Calculated properties

[HSE06+D3] Li2ZrCl6 in R-3, #148: volume of the conventional unit cell (hexagonal axes) = 626.7 Å³, number of atoms in the cell = 27